First-principles data

## Rh3GeBi2 [Cmc21], (010) face, 10.1 Å slab
PET-OMAD-S (machine-learned potential) results
remark: doubtful: the cell, or its vacuum, may be too small for this result
γ_surf: 0.98 J/m^2

## Ba16Sr7PtU8O48 [P-1]
HSE06 results
V/N: 17.1 Å3/atom

## CuTi8O10(O2)(SO4)7 [P1]
r2SCAN results
ρ_calc: 2.97 g cm⁻³
formation energy ΔEcp relative to the most competing phases: 66 meV per atom
cohesive energy Ec: 5.22 eV per atom

## potassium iodide (KI) [Pm-3m]
r²SCAN+rVV10 results
C11: 39.7 GPa
C12: 5.0 GPa
C44: 5.3 GPa

## Y2PdPt3Ga4 [P-4m2]
r2SCAN results
real part ε1 of the complex permittivity for 633 nm light: -8.2
imaginary part of the relative permittivity at 633 nm: 12

## Ca2Rh5Sn4 [Fmmm]
r2SCAN results
reflectance at 450 nm: 45 %
reflectance at 550 nm: 51 %
reflectance at 633 nm: 55 %
reflectance at 650 nm: 57 %

## BaPt2Al5 [Immm]
PBEsol with spin–orbit coupling results
λe-ph: 0.40
partial λ of the lowest three phonon branches relative to λ_tot: 20 %
superconducting transition temperature: 0.30 K
anisotropic Tc: 0.38 K
Tc (McMillan): 0.36 K
Tc (Allen-Dynes): 0.36 K

## LuGaO3 [P63cm]
r2SCAN results
E_hull: 12 meV per atom
cohesive energy Ec: 6.13 eV per atom
ρ_calc: 8.23 g cm⁻³
observed: LuGaO3 (phase not stated): density = 8.8 g/cm³

## WSSe [Pm], free-standing 2D crystal, 2-layer-thick film
rev-vdW-DF2 results
remark: doubtful
E_vac − E_VBM: 5.34 eV

## gallium selenide (GaSe) [P-6m2], N on the Se site (NSe), 2i site, fractional coordinates 2/3, 1/3, 0.15, growth regime where this defect forms most readily
r²SCAN+rVV10 with HSE06 band edges results
defect formation energy of the +1 charge state for EF at the valence band edge: 2.96 eV
defect formation energy of the 0 charge state for EF at the valence band edge: 2.20 eV
defect formation energy of the -1 charge state for EF at the valence band edge: 2.38 eV

## Ca2CdPAs [Cmc21]
PBEsol results
formation energy: -0.95 eV per atom

## C6H8N3O5Re [P-1]
optB88-vdW results
remark: doubtful
electron effective mass m*: 6.88 m_0

## BaSrAg2Zn2 [P-3m1], (11-20) face, 4.6 Å slab
r2SCAN results
mean distance to the closest neighbouring atom: 2.869 Å
height difference between the highest and lowest nuclei in the film: 2.515 Å
shortest nearest-neighbor distance: 2.638 Å

## CaMg3O4 [Cmmm]
r2SCAN results
static dielectric constant: 13.1

## monoclinic rubidium dihydrogen phosphate [P21/m]
r2SCAN results
principal component of the electric field gradient at the rubidium site: 1.18 ×10²¹ V/m²
EFG asymmetry parameter η at the Rb site: 0.79
size of the Rb NMR quadrupolar coupling CQ: 3.81 MHz
Rb NQR frequency ν_NQR (highest line): 2.10 MHz
principal component of the electric field gradient at the phosphorus site: -2.32 ×10²¹ V/m²
EFG asymmetry parameter η at the P site: 0.94

## Lu5Y11O24 [P1]
r2SCAN results
remark: signs depend on the cell's orientation
nonlinear optical coefficient d31: 0.00 pm/V
nonlinear optical coefficient d22: 0.00 pm/V
nonlinear optical coefficient d14: 0.00 pm/V
nonlinear optical coefficient d16: 0.00 pm/V

## Pb8Zr5Ti3O24 [Pm]
r2SCAN results
V/N: 14.0 Å3/atom

## Ni5AlB2 [Immm]
r2SCAN results
ħω_p (intraband, unscreened): 4.26 eV
lowest principal unscreened plasma frequency: 3.26 eV
lowest bulk plasmon energy: 14.94 eV
−ε′/ε″ (633 nm): 0.41
opaque-surface solar absorptance α_sol: 38 %
T_lum (film thickness 10 nm): 30 %

## yttrium fluoride (YF3) [P-3c1]
r2SCAN results
electron–LO-phonon coupling constant αe: 14.2
hole Fröhlich coupling constant: 9.11
⟨ħω_LO⟩: 56 meV

## Ti2Au2Ga [Cmmm]
r2SCAN results
formation energy: -0.41 eV per atom

## Ca4PdO6 [R-3c]
r2SCAN results
ε∞: 4.67
ε_ionic: 11.2
refractive index (RI): 2.16
optical birefringence: 0.063
sub-gap reflectivity R: 0.135
electronic polarizability αe: 18.3 Å³ per formula unit

## CaRhAs2 [Cmcm]
r2SCAN results
width of the hyperbolic frequency range: 0.00 eV
average interband ε₂ between 800 and 2500 nm: 28

## Ca5Si2O8(SO4) [Pnma]
r2SCAN results
Si 3p electron count per atom (filled states): 0.9
VBM-referenced center of mass of the occupied Si 3p partial DOS: -3.36 eV
S 3p electron count per atom (filled states): 1.2
VBM-referenced center of mass of the occupied S 3p partial DOS: -7.29 eV
O 2p electron count per atom (filled states): 5.2
VBM-referenced center of mass of the occupied O 2p partial DOS: -2.39 eV

## PtSeS/PbFI vdW heterojunction
r²SCAN+rVV10 results
E_bind: 11.83 meV Å⁻²
interface spacing: 3.516 Å